Computed values

According to r2SCAN+rVV10, orthorhombic SrMgSbAs [Imm2, #44] has a magnetic moment per atom of 0.00 μ_B/atom. At the DFT (PBEsol) level, orthorhombic PaOs₂IrB₂ [Cmmm, #65] shows a magnetic moment per atom of 0.00 μ_B/atom. At the r2SCAN meta-GGA level, hexagonal ScRu₆P₄ [P-6m2, #187] shows a magnetic moment per atom of 0.00 μ_B/atom. According to r2SCAN meta-GGA, TiTaFe3Al [P63mc] has a magnetic moment per atom of 0.70 μ_B/atom. According to r2SCAN+rVV10, tetragonal Ba₂AgO₂I₂ [I4/mmm, #139] has a magnetic moment per atom of 0.00 μ_B/atom. According to HSE06+D3, rhombohedral NaSH [R3m, #160] has a magnetic moment per atom of 0.00 μ_B/atom. According to DFT (PBE), orthorhombic GdBS₃ [Pna2₁, #33] has a magnetic moment per atom of 0.00 μ_B/atom. According to r2SCAN meta-GGA, hexagonal ThPtIn [P-62m, #189] has a magnetic moment per atom of 0.00 μ_B/atom. At the r2SCAN meta-GGA level, orthorhombic NaCu₃O₂ [Ibam, #72] shows a magnetic moment per atom of 0.00 μ_B/atom. At the r2SCAN meta-GGA level, triclinic Pb₂(BO₃)F [P1, #1] shows a magnetic moment per atom of 0.00 μ_B/atom. At the r2SCAN+rVV10 level, Ba3Sb2 [P-3m1] shows a magnetic moment per atom of 0.00 μ_B/atom. According to r2SCAN+rVV10, LaBiTe2 [R-3m] has a magnetic moment per atom of 0.50 μ_B/atom. At the r2SCAN+U level, orthorhombic Lu₃NiO₆ [Cmc2₁, #36] shows a magnetic moment per atom of 0.30 μ_B/atom. At the r2SCAN meta-GGA level, orthorhombic Be₂(CO₃)F₂ [Pba2, #32] shows a magnetic moment per atom of 0.00 μ_B/atom. According to HSEsol, monoclinic Li₂BaMg₂Te₄ [P2/m, #10] has a magnetic moment per atom of 0.00 μ_B/atom. According to HSE06 hybrid DFT, Sr2LuTa3O11 [P21/m] has a magnetic moment per atom of 0.00 μ_B/atom. According to r2SCAN+U, KCr3O8 [P-3m1] has a magnetic moment per atom of 0.00 μ_B/atom. According to r2SCAN+rVV10, orthorhombic SrGeSeS [Cmc2₁, #36] has a magnetic moment per atom of 0.00 μ_B/atom. At the r2SCAN+rVV10 level, SnIBr [Pnma] shows a magnetic moment per atom of 0.00 μ_B/atom. At the DFT (PBE) level, monoclinic Fe₂SiO₄F₂ [C2, #5] shows a magnetic moment per atom of 0.00 μ_B/atom. According to r2SCAN meta-GGA, orthorhombic YPdZn₂ [Pmmn, #59] has a magnetic moment per atom of 0.00 μ_B/atom. At the r2SCAN meta-GGA level, tetragonal SrHg₂In₂ [I4/mmm, #139] shows a magnetic moment per atom of 0.00 μ_B/atom. At the HSEsol level, rhombohedral Ba₂AsCl [R-3m, #166] shows a magnetic moment per atom of 0.00 μ_B/atom. At the HSE06+D3 level, tetragonal ZnAl₂Se₄ [I-4, #82] shows a magnetic moment per atom of 0.00 μ_B/atom.